DFT results

Formula & Symmetry & Case & measured & Theory & Remark & Result \\
\hline
lithium cobalt arsenate & #62 & - & - & HSE06 & - & calculated least direct gap 3.94 eV \\
Ti$_{2}$WPt & Fm$\bar{3}$m & - & - & PET-OMat-S (machine-learned potential) & - & volume 16 Å³ per atom \\
Ba$_{3}$Sc$_{2}$S$_{6}$ & I4/mmm & - & - & r²SCAN-L & - & volume 27 Å³ per atom \\
α-quartz SiO2 & P3221 & C on O's site next to C on O's site & - & PBE0 & the host may rearrange around C_O–C_O(+2) & binding energy (positive if they attract) (C_O(0) + C_O(+2) → C_O–C_O(+2)) 4.91 eV \\
PtCu4Ga & P-3m1 & - & - & r²SCAN & - & reflectance (450 nm) 49 %; reflectance (550 nm) 59 %; reflectance (633 nm) 70 %; reflectance (650 nm) 72 % \\
In2Te3 & I41md & electrons & - & HSE06 + SOC & - & Seebeck coefficient at 900 K (doping 1e+18 per cm³) -660 μV/K; Seebeck coefficient at 900 K (doping 1e+19 per cm³) -462 μV/K; Seebeck coefficient at 900 K (doping 1e+20 per cm³) -268 μV/K; Seebeck coefficient at 900 K (doping 1e+21 per cm³) -95 μV/K \\
AgCrF4 & Pmna & - & - & HSE06 & - & sizes of the largest moments within atomic spheres (Cr) 2.39 μB \\
C14H15N3OS2 & P-1 & - & - & r²SCAN+rVV10 & - & distance to the next valence band 0.00 eV \\
Ba$_{2}$AuGa$_{3}$ & Fmmm & - & - & r²SCAN & - & electrons per atom (filled shells, Ga 4p) 2.6; band centre from the Fermi level (filled shells, Ga 4p) -2.10 eV \\
W3O5 & Pnma & - & - & r²SCAN & - & largest atomic moment 0.32 μB; magnetisation 0.00 T; lead of parallel spins over the best other order -8 meV per magnetic atom \\
Cl & P2$_{1}$/c & - & Cl2 (orthorhombic, Cmce): density = 2030 kg/m³ & rev-vdW-DF2 & - & density 2.220 g/cm³; mean distance to the nearest neighbour 2.058 Å; lattice constant a 3.911 Å; lattice constant b 3.990 Å; lattice constant c 7.695 Å; β of the conventional cell 118.0 ° \\
BaAlSn & P6$_{3}$/mmc & - & - & r²SCAN & - & mean interband ε2 from 800 to 2500 nm 11 \\